GeSi2O6 (C222, No. 21) / rigid-ion Morse (force field) / unit-cell volume 268.0 Å³ / number of atoms in the cell 18
ScZr2Co3 (P-3m1, No. 164) / r2SCAN / cell volume V 97.14 Å³ / number of atoms in the cell 6
NbTa2C3 (I4/mmm, No. 139) / RPBE / unit cell volume 136.6 Å³ / number of atoms in the cell 12 / volume per atom 11.38 Å³
WFeNi6 (P4/mmm, No. 123) / PET-OMat-S (machine-learned potential) / unit cell volume (8 atoms) 92.29 Å³
gold (Au) (Fm-3m, No. 225) / EAM (force field) / unit-cell volume (4 atoms) 67.92 Å³
NbRh2Fe (P4/mmm, No. 123) / SevenNet-0 (machine-learned potential) / cell volume (Z = 1) 58.49 Å³
Ta3Co4Ge4 (Immm) / SevenNet-l3i5 (machine-learned potential) / unit cell volume 308.8 Å³ / number of formula units Z 2
NaHgF3 (Pnma) / r2SCAN / unit cell volume 295.4 Å³ / number of formula units Z 4
BaCu2O2 (I41/amd, No. 141) / PBE / unit cell volume 339.7 Å³ / number of formula units Z 4
Zn4Si2O7(OH)2 (Cm, No. 8) / r2SCAN / unit cell volume 450.2 Å³ / number of formula units Z 2 / volume per atom 13.24 Å³
Ca2PdPt3Ge4 (P-4m2, No. 115) / r2SCAN / volume of the unit cell 187.8 Å³ / number of atoms in the cell 10
Pt6Ag3AuCu4 (P1, No. 1) / r2SCAN / conventional cell volume (Z = 1) 207.4 Å³
Nb6PtAl (Pm-3, No. 200) / AM05 / unit-cell volume (Z = 1) 136.5 Å³
bismuth zinc oxyborate (Bi2ZnB2O7) (Pba2, No. 32) / PBE / conventional cell volume (Z = 4) 604.3 Å³
SrHg2Ge2 (I4/mmm, No. 139) / HSE06 / volume of the unit cell (10 atoms) 247.6 Å³ / volume per atom 24.76 Å³
KMgCl3 (Pm-3m) / HSE06 / volume of the conventional unit cell 123.9 Å³ / number of atoms in the cell 5 / volume per atom 24.79 Å³
TiTaAl2 (Pmmm, No. 47) / PBE / unit cell volume (Z = 1) 65.88 Å³ / volume per atom 16.47 Å³
YAgTe2 (P-421m, No. 113) / PET-OMAD-S (machine-learned potential) / volume of the conventional unit cell (Z = 2) 225.8 Å³
Sn3WO6 (R-3m) / r2SCAN / unit cell volume (hexagonal axes, Z = 6) 1289 Å³
Hf2CrN3 (I4/mmm) / PET-OMat-S (machine-learned potential) / unit cell volume (Z = 2) 131.5 Å³
manganese (Mn) (Fm-3m, No. 225) / MEAM (force field) / cell volume V 50.07 Å³ / number of atoms in the cell 4
rutile FeF2 (P42/mnm) / PBEsol / unit-cell volume 71.05 Å³ / number of formula units Z 2
InNbO4 (C2/m) / r2SCAN / volume of the unit cell 342.9 Å³ / number of atoms in the cell 24
Pb2CdS3 (P-3m1) / LDA / volume of the conventional unit cell 136.7 Å³ / number of formula units Z 1